[r2SCAN] Ru (Fm-3m): real dielectric function ε1(633 nm) = -20, ε″(633 nm) = 43
[r2SCAN] Ca4IrSb (C2/c): magnetization = 0.016 T, spin polarization at the Fermi level = 4 %
[r2SCAN] GaIr2Mg8 (C2/m): incompressibility = 65 GPa
[OFR2] Cr2HfN (P4/nmm): V/N = 12 Å³ per atom
[r2SCAN] Au2SrZn3 (C2/m): shortest Au–Zn distance = 2.57 Å, Zn–Zn nearest-neighbor distance = 2.58 Å, shortest Sr–Zn distance = 3.31 Å
[r2SCAN+rVV10] ordered Ge1.5Si0.5Te3 (P1): magnetization M = 0.0 Bohr magnetons per atom
[HSE06] Pt2SnS6 (C2/m), Pt vacancy: transition level ε(+2/+1) measured from the VBM = 0.33 eV, transition level ε(+2/+1) measured down from the CBM = 1.60 eV, transition level ε(+1/0) measured from the VBM = 0.58 eV, transition level ε(+1/0) measured down from the CBM = 1.35 eV, transition level ε(0/-2) measured from the VBM = 1.61 eV, transition level ε(0/-2) measured down from the CBM = 0.32 eV
[r2SCAN+U] iron trifluoride (FeF3) (P6_322): mass per unit volume = 3.98 g/cm^3, E_hull (compound itself excluded from the hull) = 18 meV atom⁻¹ [lab value: FeF3 (R-3c): density = 3.52 g/cm³ (293 K)]
[r2SCAN+rVV10 with HSE06 band edges] Pt (001) on a zircon-type HfSiO4 (100) substrate: n-type Schottky barrier = 3.59 eV
[r2SCAN+U] O8V3Zn (Iba2), at 600 K: lattice heat conductivity = 1.5 W m-1 K-1, lattice thermal conductivity κ_pure of isotopically pure material = 1.5 W m-1 K-1, lattice thermal conductivity including grain-boundary scattering (100 nm grains) = 1.4 W m-1 K-1, thermal diffusivity of the lattice = 0.49 mm²/s, isochoric volumetric heat capacity = 3.04 MJ/(m³ K), heat-capacity-weighted anharmonic linewidth-to-frequency ratio in percent = 6.0
[r2SCAN] CsKCeF6 (P-31c): max. phonon frequency = 503 1/cm
[HSE06] HgO2Rb2 (I4/mmm): high-frequency dielectric constant = 2.84, refr. index = 1.68, optical birefringence = 0.211, sub-gap reflectivity R = 0.065, optical polarizability = 11.0 Å³ per formula unit
[r2SCAN] β-OPPrZn (R-3m): mass per unit volume = 5.79 g/cm^3, E_hull (compound itself excluded from the hull) = -100 meV atom⁻¹
[r2SCAN] FeIn4Ir5 (P4/mmm): maximum integrated spin magnetization within an atomic sphere = 3.42 μ_B
[r2SCAN+rVV10 with HSE06 band edges] Sn (100)/CaSc2O4 (100) Schottky contact (remark: this method failed a lab check: a barrier's change between two metals on one substrate): n-type Schottky barrier = 2.29 eV, p-type Schottky barrier = 2.90 eV
[r2SCAN+rVV10] CsLiO (Cmce): energy above the convex hull = 25 meV atom⁻¹, cohesive energy per atom = 3.32 eV per atom, mass per unit volume = 4.46 g/cm^3